Computed values

β-magnesium molybdate (space group C2/m), electrons / HSE06+SOC / Seebeck coefficient at 600 K (doping 1e+18 per cm³) -753 μV/K / Seebeck coefficient at 600 K (doping 1e+19 per cm³) -555 μV/K / Seebeck coefficient at 600 K (doping 1e+20 per cm³) -358 μV/K / Seebeck coefficient at 600 K (doping 1e+21 per cm³) -170 μV/K
tetragonal RbAg3Br4 (space group I-42m) / r2SCAN+rVV10 / mean Bader charge (Rb) 0.83 e / mean Bader charge (Ag) 0.49 e / mean Bader charge (Br) -0.57 e
Ti3Co2Al3 (space group P-62m) / r²SCAN (remark: metallic, and in good metals electrons carry most of the heat) / bulk over shear modulus 1.63 / longitudinal sound speed 7.18 km/s / transverse sound speed 4.17 km/s / mean sound speed 4.63 km/s / Debye temperature 564 K / minimum lattice thermal conductivity 1.4 W/(m K)
PuOBr2 (space group Immm) / r2SCAN+rVV10 / volume 27.5 Å³/atom
monoclinic MgPt3B (space group C2) / r²SCAN / field gradient Vzz (B) 0.75 ×10²¹ V/m² / field gradient's asymmetry (B) 0.93 / quadrupole coupling size (B) 0.736 MHz / highest NQR line (B) 0.418 MHz
tetragonal Ga2GeSe (space group I-42d), interstitial H, in the growth environment that most promotes this defect / r2SCAN with HSE06 band edges / formation energy with Fermi level in mid gap 1.48 eV
sodium chloride, Na vacancy diffusion, rock-salt, charge state -1 / RPA+ on HSE06's orbitals / migration barrier (one hop, over the shortest distance, 3.97 Å) 0.67 eV
AlGaSb2 (110)/MgCu2 interface / r2SCAN with HSE06 band edges (remark: this method failed its lab check) / electron barrier 0.36 eV / hole barrier 0.48 eV
Mn6Zn2CN (space group P4/mmm) / r²SCAN / depth of absorption at 30.4 nm by TDDFT 21.6 nm / depth of absorption at 58.4 nm by TDDFT 9.9 nm / reflectance at 30.4 nm by TDDFT 0.47 % / reflectance at 58.4 nm by TDDFT 7.9 %
AgAlSiTe4 (space group I-4), +0.8% uniaxial strain along [001] / r²SCAN / volume 31.2 Å³/atom
tetragonal MnNi2Rh (space group P4/mmm) / r2SCAN+SOC / orbital moments (spins along c, Ni) 0.037 μB
tetragonal CaMg2In5 (space group I4/mmm) / r²SCAN / interband ε2 (0.5 eV) 129 / interband ε2 (0.75 eV) 75 / interband ε2 (1 eV) 52 / interband ε2 (1.25 eV) 45 / interband ε2 (1.5 eV) 30 / interband ε2 (2 eV) 18
monoclinic KCu4AsS4 (space group P2_1), substitutional N on the S site, site 2a: 0.04 0.44 0.6 / DD-RSH-CAM / transition level above valence band (0/-1) 0.61 eV / transition level below conduction band (0/-1) 2.18 eV
trigonal LiSrTmCl6 (space group P-31c) / r2SCAN+rVV10 / volume 26.2 Å³/atom
cubic TaNb2Mo (space group F-43m) / r²SCAN (remark: metallic, and in good metals electrons carry most of the heat) / bulk over shear modulus 5.41 / longitudinal sound speed 4.80 km/s / transverse sound speed 1.85 km/s / mean sound speed 2.10 km/s / Debye temperature 242 K / minimum lattice thermal conductivity 0.71 W/(m K)
monoclinic CaSi7N10 (space group Pc), holes / r2SCAN+SOC / highest power factor over relaxation time (300 K) 8.4 ×10¹⁰ W/(m K² s) / highest power factor over relaxation time (600 K) 12 ×10¹⁰ W/(m K² s) / highest power factor over relaxation time (900 K) 14 ×10¹⁰ W/(m K² s)
scheelite-type calcium molybdate / PBEsol / shear modulus (Hill average) 36.53 GPa / Young's modulus (Hill average) 95.44 GPa / elastic constant C11 144.5 GPa / elastic constant C12 65.41 GPa / elastic constant C13 49.21 GPa [observed: shear modulus = 39.9 GPa (powellite, single crystal, 298 K, isotropic average), Young's modulus = 103 GPa, C11 = 144.7 GPa (single crystal), C12 = 66.4 GPa (tetragonal, single crystal, 298 K), C13 = 44.8 GPa (single crystal, 293 K)]
ZrSnSe4, sheet, biaxially strained in plane by +1% / r²SCAN / mean distance to the nearest neighbour 2.703 Å / height between the outermost atoms 3.115 Å / shortest distance from Zr to its first shell of neighbours 2.700 Å / longest distance from Zr to its first shell of neighbours 2.760 Å
Sc7SbS5 (space group Cmcm) / r²SCAN / elastic constant (C44) 41.9 GPa / elastic constant (C55) 51.7 GPa / elastic constant (C66) 79.9 GPa
tetragonal Ba2ScO3F (space group P4/nmm), uniaxial strain ∥ [001]: -0.8% / PBEsol / lowest optical phonon at the zone centre (negative if imaginary) 44.90 cm⁻¹
monoclinic niobium tetrachloride (space group C2/m) / r2SCAN+SOC (remark: The undoped crystal's own electrons and holes change the coefficient by 10 μV/K or more up to 10¹⁹ per cm³ at 900 K, and the second set's often at heavier doping and lower temperature too. Those values, of which some even have their sign reversed, hang on the gap, and on giving electrons and holes the same relaxation time. r2SCAN usually makes a gap too narrow. HSE06 gives these bands a gap of 2.02 eV; The holes are so heavy that they may hop rather than move in bands, which the calculation assumes) / undoped conductivity over relaxation time (best conducting, 900 K) 0.0072 ×10¹⁸ per Ω m s / undoped conductivity over relaxation time (second, 900 K) 0.0048 ×10¹⁸ per Ω m s / undoped conductivity over relaxation time (third, 900 K) 0.0025 ×10¹⁸ per Ω m s
rhombohedral In6IrO12 (space group R-3) / r²SCAN / magnetic moment 0.00 μB/atom
tetragonal ScNpTiO6 (space group P4_2nm) / r²SCAN / site moments (Np) 1.81 μB
hexagonal MgRuAs (space group P-62m) / HSE06 / theoretical band gap 0.00 eV